{"compound": "Cu3Mn2O4S3Sr3", "space_group": "P2, no. 3", "method": "r2SCAN+U", "conventional cell volume (Z = 2) [Å³]": 472.5}
{"compound": "AlBeGaSe4", "space_group": "I-4, no. 82", "method": "r2SCAN", "unit cell volume (Z = 2) [Å³]": 315.0}